Crystal, Symmetry, Method, Width of the energy range where the principal components of Re ε differ in sign [eV], Interband ε2 averaged over 800–2500 nm
CaAgIn, P-62m, r2SCAN meta-GGA, 0.00, 35